When PuGa (R-3m) is calculated with DFT-LDA (remark: not the ground state; doubtful: it relaxed to a cell whose proportions differ from the given one's by over 8%), the magnetic moment per formula unit is 0.76 μB.

We ran r2SCAN meta-GGA on the lanthanum aluminum niobium oxide La2AlNbO6 (P-1) and found that its magnetic moment per formula unit is 0.00 μB.

When CuI5Br4 (I-4) is calculated with r2SCAN+rVV10, the magnetic moment per formula unit is 0.00 μB.

When LiInO2 (I41/amd) is calculated with r2SCAN meta-GGA, the magnetic moment per formula unit is 0.00 μB.

We ran BLYP on intermetallic CoNiMn2 (P4/mmm) and found that its magnetic moment per formula unit is 8.88 μB.

When RbPdGa4Ge2 (P4/mmm) is calculated with r2SCAN+rVV10, the magnetic moment per formula unit is 0.00 μB.

We ran r2SCAN meta-GGA on the barium titanium oxide Ba2TiO4 (Fmm2) and found that its magnetic moment per formula unit is 0.00 μB.

We ran r2SCAN meta-GGA on Ni16Pt16Ge6Si24BAs (P1) and found that its magnetic moment per formula unit is 0.00 μB.

We ran r2SCANh on Mg3AsN (Imma) and found that its magnetic moment per formula unit is 0.00 μB.

We ran r2SCAN meta-GGA on intermetallic TaCo (P-6m2) (remark: another spin order may be lower) and found that its magnetic moment per formula unit is 1.32 μB.

When the sodium gadolinium oxide NaGdO2 (R-3m) is calculated with GGA-PBE, the magnetic moment per formula unit is 0.00 μB.

We ran HSE06 hybrid DFT on TlPdSb2O8 (Immm) and found that its magnetic moment per formula unit is 0.00 μB.

We ran r2SCAN+rVV10 on the lead hafnium fluoride PbHfF8 (Cmmm) and found that its magnetic moment per formula unit is 0.00 μB.

We ran PBEsol+SOC on the thulium lead carbide Tm3PbC (Pm-3m) (remark: other calculations of this phase find no net moment) and found that its magnetic moment per formula unit is 4.11 μB.

We ran DFT-LDA on intermetallic RuCo5 (P2/m) (remark: another spin order may be lower) and found that its magnetic moment per formula unit is 7.46 μB.

We ran r2SCAN meta-GGA on TiSi2 (I41/amd) and found that its magnetic moment per formula unit is 0.00 μB.

When the cesium thallium cadmium bromide CsTlCdBr4 (Ama2) is calculated with GGA-PBE, the magnetic moment per formula unit is 0.00 μB.

When intermetallic GdRu2Al10 (Cmcm) is calculated with PBE+U, the magnetic moment per formula unit is 0.00 μB.

When intermetallic Pr7MoNi8Bi8 (F-43m) is calculated with HSE06 hybrid DFT (remark: 4f moments left out), the magnetic moment per formula unit is 3.00 μB.

When intermetallic MnFe6Pt (P4/mmm) is calculated with r2SCAN meta-GGA (remark: another spin order may be lower), the magnetic moment per formula unit is 20.95 μB.

We ran r2SCAN+U on Co2InAlO6 (C2) and found that its magnetic moment per formula unit is 0.00 μB.

When intermetallic YMnNi4 (F-43m) is calculated with GGA-PBEsol, the magnetic moment per formula unit is 5.38 μB.

When Th3P4-type La3S4 is calculated with rev-vdW-DF2, the magnetic moment per formula unit is 0.00 μB.

We ran PBEsol+SOC on the scandium manganese copper silicide Sc2MnCuSi4 (Amm2) (remark: another spin order may be lower) and found that its magnetic moment per formula unit is 1.54 μB.

We ran r2SCAN meta-GGA on ZrTa2Tc2Os (P4mm) and found that its magnetic moment per formula unit is 0.00 μB.

When cubic double perovskite Sr2CrReO6 is calculated with PW91 (remark: doubtful), the magnetic moment per formula unit is 1.0 μB.

When intermetallic Y7IrPd40Sn8 (I4/mmm) is calculated with r2SCAN meta-GGA, the magnetic moment per formula unit is 0.00 μB.

We ran GGA-PBE on Pb2FeNbO6 (Amm2) (remark: other calculations of this phase find no net moment) and found that its magnetic moment per formula unit is 4.34 μB.

When intermetallic Mn3CrRu4 (Im-3m) is calculated with r2SCAN meta-GGA (remark: another spin order may be lower), the magnetic moment per formula unit is 11.58 μB.

We ran r2SCAN+U on Ni2FeO4 (Fd-3m) and found that its magnetic moment per formula unit is 2.00 μB.

We ran r2SCAN meta-GGA on KCoNpS3 (P21/m) and found that its magnetic moment per formula unit is 0.00 μB.

We ran PBE0 on scheelite-type ZrSiO4 and found that its magnetic moment per formula unit is 0.00 μB.